{"formula": "ordered W0.5Mo0.5Ni7", "sg": "P4/mmm", "xc": "r2SCAN", "zz component of the W electric-field-gradient tensor in its principal axis system [×10²¹ V/m²]": -0.02, "zz component of the Mo electric-field-gradient tensor in its principal axis system [×10²¹ V/m²]": 1.10, "electric field gradient asymmetry η at the molybdenum nucleus": 0.00, "size of the Mo NMR quadrupolar coupling C_Q [MHz]": 0.584, "highest NQR transition frequency for Mo [MHz]": 0.175}
{"formula": "HoCo2Si2", "sg": "I4/mmm", "xc": "r2SCAN+rVV10", "density [g cm⁻³]": 7.96, "formation energy ΔE_cp relative to the most competing phases [meV atom⁻¹]": -95, "N(E_F) [per eV per atom]": 0.41}
{"formula": "CaFeInO4", "sg": "Cmcm", "xc": "r2SCAN+U", "heat of formation [eV atom⁻¹]": -2.14}
{"formula": "Ca2Ir5B4", "sg": "Fmmm", "xc": "r2SCAN", "C11 [GPa]": 415, "C12 [GPa]": 99.9, "C13 [GPa]": 111, "C22 [GPa]": 301, "C23 [GPa]": 140, "C33 [GPa]": 428}
{"formula": "SrGa2O4", "sg": "P21/c", "case": "self-trapped hole", "xc": "r2SCAN", "polaron stabilization energy [eV]": 1.16, "height of the level above the top of the valence band [eV]": 2.64, "strain energy of the distorted lattice [eV]": 1.48, "activation energy for hopping [eV]": 0.73}
{"formula": "MnCuGa", "sg": "P63/mmc", "case": "ε_biax = +2.4% in the (11-20) plane", "xc": "mBEEF", "magnetic moment [μB per atom]": 1.25}
{"formula": "2H-MoTe2", "sg": "P63/mmc", "case": "-0.75% biaxial strain in the (11-20) plane", "xc": "vdW-DF3-opt2", "calculated band gap [eV]": 0.66, "lab value": "unstrained MoTe2 (2H, P63/mmc): band gap 1.0 eV (bulk, indirect)"}
{"formula": "Pb2SnZnSe4", "sg": "Pm", "xc": "rSCAN", "calculated smallest valence-to-conduction band gap at the same k-point [eV]": 1.675}
{"formula": "fayalite (Fe2SiO4)", "xc": "r2SCAN+U", "magnetic moment [μB per atom]": 0.00}
{"formula": "CoRu7", "sg": "P-6m2", "xc": "r2SCAN", "volume dependence of the magnetic moment, ∂ln m/∂ln V": 4.40, "bulk modulus under hydrostatic loading [GPa]": 311}
{"formula": "NbRhPtCu", "sg": "I-4m2", "xc": "r2SCAN", "Bader volume averaged over Nb sites [Å^3]": 12.1, "Bader volume averaged over Rh sites [Å^3]": 15.9, "Bader volume averaged over Pt sites [Å^3]": 18.4, "Bader volume averaged over Cu sites [Å^3]": 11.4}
{"formula": "Ga(010) in contact with IrO2(110)", "xc": "r2SCAN+rVV10", "remark": "this method failed its lab check", "work of separation [J m-2]": 2.74, "min(W_sep, 2γ_metal) [J m-2]": 2.64, "contact angle (CA) [°]": 0}